As2BaHfO8 [C2/m], holes by r2SCAN+SOC → highest power factor over relaxation time (300 K) 15 ×10¹⁰ W/(m K² s), highest power factor over relaxation time (600 K) 25 ×10¹⁰ W/(m K² s), highest power factor over relaxation time (900 K) 29 ×10¹⁰ W/(m K² s)
Ge2Na4Se5 [P-1] by r2SCAN+rVV10 → mean Bader charge (Na) 0.86 e, mean Bader charge (Ge) 0.80 e, mean Bader charge (Se) -1.00 e
Al6RuSi2 [P-62m] by HISS → density of states within about 0.2 eV of the Fermi level 0.221 states/eV per atom
Al3B2N3P2 [R3m] by optPBE-vdW → formation energy -0.59 eV/atom
Pd3Rb2Se4 [Fddd], Pd monovacancy (V_Pd), at (0.12, 0.12, 0.12), Wyckoff 8a by hybrid DFT (HSE06) → transition level above valence band (+2/+1) 0.06 eV, transition level below conduction band (+2/+1) 1.57 eV, transition level above valence band (+1/0) 0.49 eV, transition level below conduction band (+1/0) 1.14 eV, transition level above valence band (0/-1) 0.87 eV, transition level below conduction band (0/-1) 0.76 eV
I-42d CuAlSe2(101) on R-3m YOF(0001) by r2SCAN+rVV10 with HSE06 band edges → valence offset (film less substrate) 3.18 eV, conduction offset (film less substrate) -1.17 eV
Na3Cr(PO4)2 [C2/m] by r2SCAN+U → elastic constant (C11) 180 GPa, elastic constant (C12) 43.0 GPa, elastic constant (C13) 50.2 GPa, elastic constant (C22) 226 GPa, elastic constant (C23) 44.4 GPa, elastic constant (C33) 155 GPa
Bi2O7Sr2 [Imma], Li dopant on a Sr site (Li_Sr), 4a site (0, 0, 0), in equilibrium with the host's decomposition products by r2SCAN with HSE06 band edges → formation energy with Fermi level in mid gap 2.58 eV
Al2InSc5 [I4/mcm] by DFT (r2SCAN) → mean Bader charge (Sc) 1.30 e, mean Bader charge (In) -2.49 e, mean Bader charge (Al) -2.01 e
In5P2As3 [Cm], at 6 GPa by hybrid DFT (HSE06) → lowest optical phonon at the zone centre (negative if imaginary) 46.54 cm⁻¹
amorphous Hf77Nb23 oxide by r2SCAN with HSE06's shift (remark: a learned potential made the glass) → theoretical Tauc gap 4.539 eV, refractive index at 633 nm 2.126
KErO2 [R-3m], K on Er's site by r2SCAN with HSE06 band edges (remark: further charges may be stable) → unpaired electrons outside 4f shells (charge -1) 1, unpaired electrons outside 4f shells (charge -2) 0.00
ErGa6 [P4/nbm] by DFT (r2SCAN) → reflectance (450 nm) 67 %, reflectance (550 nm) 64 %, reflectance (633 nm) 67 %, reflectance (650 nm) 67 %
NaP2S6Sb [P2_1] by DFT (r2SCAN) → elastic constant (C44) 14.1 GPa, elastic constant (C55) 11.6 GPa, elastic constant (C66) 11.0 GPa, elastic constant (C15) 2.2 GPa, elastic constant (C25) 0.4 GPa, elastic constant (C35) 2.5 GPa
O3Sc2 [R-3c], 600 K by DFT (r2SCAN) → cubic forces at classical thermal displacements percent of harmonic 20, four phonon percent of heat carrying phonons scattering 7, tunnelling percent of conductivity 11
La3PtCu [C2/m] by DFT (r2SCAN) → field gradient Vzz (Cu) 5.01 ×10²¹ V/m², field gradient's asymmetry (Cu) 0.70, quadrupole coupling size (Cu) 26.6 MHz, highest NQR line (Cu) 14.4 MHz
AlInMgO4 [P2/m] by hybrid DFT (HSE06) → theoretical least direct gap 4.45 eV
LiCl(100)/GaP(100) stack by r2SCAN+rVV10 with HSE06 band edges → valence offset (film less substrate) -3.32 eV, conduction offset (film less substrate) 2.36 eV
BaMg2Se3 [Immm], holes by r2SCAN+SOC → highest power factor over relaxation time (300 K) 12 ×10¹⁰ W/(m K² s), highest power factor over relaxation time (600 K) 33 ×10¹⁰ W/(m K² s), highest power factor over relaxation time (900 K) 54 ×10¹⁰ W/(m K² s)
Ta3Ga7 [C2/m] by DFT (r2SCAN) → mean interband ε2 from 800 to 2500 nm 43
GeO60W19 [P1] by r2SCAN+U (remark: the magnetic order is undecided) → largest atomic moment 0.74 μB, magnetisation 0.02 T, lead of parallel spins over the best other order 0.0 meV per magnetic atom
La3Rh2Zn9 [Immm] by DFT (r2SCAN) → formation energy -0.44 eV/atom
YSi3N5 [P212121], N vacancy, site 4a at 0.18 0.7 0.7 by r2SCAN with HSE06 band edges (remark: further charges may be stable) → emission width at 300 K (electron capture at charge +3) 0.86 eV
Br6LaNaPb [P-31c] by hybrid DFT (HSE06) → theoretical least direct gap 4.48 eV, theoretical band gap with spin-orbit coupling 3.49 eV, theoretical least direct gap with spin-orbit coupling 3.61 eV
CdMgTe2 [Pmc2_1], holes by r2SCAN+SOC → Seebeck coefficient at 600 K (doping 1e+18 per cm³) 610 μV/K, Seebeck coefficient at 600 K (doping 1e+19 per cm³) 413 μV/K, Seebeck coefficient at 600 K (doping 1e+20 per cm³) 223 μV/K, Seebeck coefficient at 600 K (doping 1e+21 per cm³) 73 μV/K
CoCs2FeSe4 [Fddd] by r2SCAN+rVV10 → formation energy -0.86 eV/atom
Sc5Ni4Ru [P4/mmm] by DFT (r2SCAN) → permittivity at 633 nm (ε1) -1.2, permittivity at 633 nm (ε2) 8.3
F6Mn4O [P6_3mc] by hybrid DFT (HSE06) → sizes of the largest moments within atomic spheres (Mn) 4.15 μB
Al2Ga2NP3 [P3m1], C dopant on a P site (C_P) (next to 1 Al and 3 Ga), 16.7% C substitution by SCAN+rVV10 (remark: doubtful) → net spin moment of the cell 0.152 μB, largest spin moment on one atom 0.033 μB
BCu2S3(010) slab [Cc], top layer BS2, then Cu by DFT (r2SCAN) → work function 5.85 eV
BiOI(001)/BeS(100) by r2SCAN+rVV10 → work of separation 0.238 J/m², shortest distance across 2.60 Å, interface dipole -0.408 eV
F10NpRb4 [I4/m] by hybrid DFT (HSE06) → theoretical band gap 1.15 eV